DFT results

We ran r2SCAN+rVV10 on a-In–Zn–Zr–O (16.5 at.% In, 15.2 at.% Zn, 9.5 at.% Zr and 58.8 at.% O) (remark: a learned potential made the glass) and found that its Cahill–Pohl κ_min at 300 K is 0.91 W/m-K, its Cahill–Pohl κ_min in the high-temperature limit is 1.0 W/m-K, its P-wave velocity VP is 5.11 km/s and its transverse sound velocity is 2.50 km/s.
We ran r2SCAN+rVV10 on a-Zn–In–Sn–Ga–O (19.6 at.% Zn, 11.1 at.% In, 6.4 at.% Sn, 5.5 at.% Ga and 57.4 at.% O) (remark: a learned potential made the glass) and found that its Cahill–Pohl κ_min at 300 K is 0.96 W/m-K, its Cahill–Pohl κ_min in the high-temperature limit is 1.1 W/m-K, its P-wave velocity VP is 5.19 km/s and its transverse sound velocity is 2.61 km/s.
We ran r2SCAN+rVV10 on a-In–Zn–Sn–Ge–O (11.7 at.% In, 11.3 at.% Zn, 10.5 at.% Sn, 5.5 at.% Ge and 60.9 at.% O) (remark: a learned potential made the glass) and found that its Cahill–Pohl κ_min at 300 K is 0.91 W/m-K, its Cahill–Pohl κ_min in the high-temperature limit is 1.0 W/m-K, its P-wave velocity VP is 4.96 km/s and its transverse sound velocity is 2.50 km/s.
When a-Al–Si–K–O (19.7 at.% Al, 15 at.% Si, 3.9 at.% K and 61.5 at.% O) is calculated with r2SCAN+rVV10 (remark: a learned potential made the glass), the Cahill–Pohl κ_min at 300 K is 1.1 W/m-K, the Cahill–Pohl κ_min in the high-temperature limit is 1.3 W/m-K, the P-wave velocity VP is 6.25 km/s and the transverse sound velocity is 3.55 km/s.
We ran r2SCAN+rVV10 on a-Al–Si–O–N (32.1 at.% Al, 10.1 at.% Si, 36.4 at.% O and 21.4 at.% N) (remark: a learned potential made the glass) and found that its Cahill–Pohl κ_min at 300 K is 1.5 W/m-K, its Cahill–Pohl κ_min in the high-temperature limit is 2.1 W/m-K, its P-wave velocity VP is 8.59 km/s and its transverse sound velocity is 4.87 km/s.
We ran r2SCAN+rVV10 on a-Si–La–Ti–Zr–O (22.3 at.% Si, 6.2 at.% La, 3.8 at.% Ti, 2.1 at.% Zr and 65.6 at.% O) (remark: a learned potential made the glass) and found that its Cahill–Pohl κ_min at 300 K is 0.89 W/m-K, its Cahill–Pohl κ_min in the high-temperature limit is 0.99 W/m-K, its P-wave velocity VP is 4.95 km/s and its transverse sound velocity is 2.74 km/s.
When amorphous Ti88Nb12 oxide is calculated with r2SCAN+rVV10 (remark: a learned potential made the glass), the Cahill–Pohl κ_min at 300 K is 1.1 W/m-K, the Cahill–Pohl κ_min in the high-temperature limit is 1.3 W/m-K, the P-wave velocity VP is 6.03 km/s and the transverse sound velocity is 3.19 km/s.
When a-Si–Al–Ti–P–O (12.5 at.% Si, 11.1 at.% Al, 8.7 at.% Ti, 2.4 at.% P and 65.2 at.% O) is calculated with r2SCAN+rVV10 (remark: a learned potential made the glass), the Cahill–Pohl κ_min at 300 K is 1.1 W/m-K, the Cahill–Pohl κ_min in the high-temperature limit is 1.3 W/m-K, the P-wave velocity VP is 6.11 km/s and the transverse sound velocity is 3.46 km/s.
We ran r2SCAN+rVV10 on a-AsTeSe (atomic ratio As:Te:Se = 42:23:35) (remark: a learned potential made the glass; its conductivities tend to be high) and found that its Cahill–Pohl κ_min at 300 K is 0.26 W/m-K, its Cahill–Pohl κ_min in the high-temperature limit is 0.26 W/m-K, its P-wave velocity VP is 2.20 km/s and its transverse sound velocity is 1.19 km/s.
We ran r2SCAN+rVV10 on a-SbTeSe (atomic ratio Sb:Te:Se = 24:44:32) (remark: a learned potential made the glass; its conductivities tend to be high) and found that its Cahill–Pohl κ_min at 300 K is 0.24 W/m-K, its Cahill–Pohl κ_min in the high-temperature limit is 0.24 W/m-K, its P-wave velocity VP is 2.19 km/s and its transverse sound velocity is 1.18 km/s.
We ran r2SCAN+rVV10 on a-Zn–Si–W–O (19.5 at.% Zn, 11.3 at.% Si, 6.8 at.% W and 62.4 at.% O) (remark: a learned potential made the glass) and found that its Cahill–Pohl κ_min at 300 K is 0.80 W/m-K, its Cahill–Pohl κ_min in the high-temperature limit is 0.87 W/m-K, its P-wave velocity VP is 4.30 km/s and its transverse sound velocity is 2.25 km/s.
When amorphous Ge41Sb25Se34 is calculated with r2SCAN+rVV10 (remark: a learned potential made the glass; its conductivities tend to be high), the Cahill–Pohl κ_min at 300 K is 0.37 W/m-K, the Cahill–Pohl κ_min in the high-temperature limit is 0.38 W/m-K, the P-wave velocity VP is 2.91 km/s and the transverse sound velocity is 1.63 km/s.
When a-Si–La–O (28.5 at.% Si, 5.8 at.% La and 65.7 at.% O) is calculated with r2SCAN+rVV10 (remark: a learned potential made the glass), the Cahill–Pohl κ_min at 300 K is 0.93 W/m-K, the Cahill–Pohl κ_min in the high-temperature limit is 1.0 W/m-K, the P-wave velocity VP is 5.20 km/s and the transverse sound velocity is 2.98 km/s.
When a-Al–Ti–O (29.9 at.% Al, 8.4 at.% Ti and 61.7 at.% O) is calculated with r2SCAN+rVV10 (remark: a learned potential made the glass), the Cahill–Pohl κ_min at 300 K is 1.4 W/m-K, the Cahill–Pohl κ_min in the high-temperature limit is 1.8 W/m-K, the P-wave velocity VP is 7.65 km/s and the transverse sound velocity is 4.09 km/s.
When amorphous Ge43As17Se40 is calculated with r2SCAN+rVV10 (remark: a learned potential made the glass; its conductivities tend to be high), the Cahill–Pohl κ_min at 300 K is 0.37 W/m-K, the Cahill–Pohl κ_min in the high-temperature limit is 0.38 W/m-K, the P-wave velocity VP is 2.89 km/s and the transverse sound velocity is 1.61 km/s.
We ran r2SCAN+rVV10 on amorphous Al53Zr47 oxide (remark: a learned potential made the glass) and found that its Cahill–Pohl κ_min at 300 K is 1.3 W/m-K, its Cahill–Pohl κ_min in the high-temperature limit is 1.6 W/m-K, its P-wave velocity VP is 6.95 km/s and its transverse sound velocity is 3.66 km/s.